Computed values

According to rev-vdW-DF2, ordered Ta0.5Nb0.5Mo0.5W0.5Se4 (No. 6) has a unit cell volume (12 atoms) of 253.6 Å³.
According to PET-MAD-S 1.6 (machine-learned potential), Hf2TaRu (P4/mmm) has a cell volume V of 73.61 Å³, a number of formula units Z of 1 and a volume per atom of 18.40 Å³.
At the rev-vdW-DF2 level, TaMoRhPt (No. 47) shows a conventional cell volume (Z = 1) of 61.85 Å³ and a volume per atom of 15.46 Å³.
According to AM05, SnPbSi (No. 164) has a unit cell volume (6 atoms) of 189.3 Å³.
At the r²SCAN level, W2Co21B6 (No. 225) shows a cell volume of 1126 Å³ and a number of formula units Z of 4.
According to r²SCAN, PbZrO3 (No. 99) has a cell volume V (5 atoms) of 73.15 Å³.
According to r²SCAN+rVV10, PdVSe4 (C2/m) has a cell volume of 246.4 Å³, a number of atoms in the cell of 12 and a volume per atom of 20.53 Å³.
At the r²SCAN+SOC level, Pd9Mg2Zn (No. 164) shows a cell volume of 179.5 Å³ and a number of formula units Z of 1.
According to GGA-PBE, zinc-blende GaN has a unit-cell volume (Z = 4) of 94.15 Å³.
At the r²SCAN level, Sc7Pd2Te2 (Imm2) shows a volume of the unit cell (22 atoms) of 495.4 Å³.
According to r²SCAN, Ta2O2N (C2221) has a unit cell volume of 464.4 Å³ and a number of atoms in the cell of 40.
At the PET-OMat-S (machine-learned potential) level, Cu shows a conventional cell volume (4 atoms) of 47.13 Å³.
At the r²SCAN level, LaPd2Au (No. 51) shows a unit cell volume (Z = 2) of 164.7 Å³.
At the HSE level, AuAlS2 (No. 156) shows a unit cell volume (4 atoms) of 72.56 Å³ and a volume per atom of 18.14 Å³.
At the r²SCAN level, La3AlI3 (No. 221) shows a cell volume V (7 atoms) of 266.8 Å³.
At the DFT-LDA level, ReMo3S8 (No. 44) shows a volume of the unit cell (Z = 2) of 399.8 Å³.